DFT results

[DFT-HSE06] SnZn3Se2STe [Cm]: mean distance from the Sn site to its 4 nearest neighbours = 2.846 Å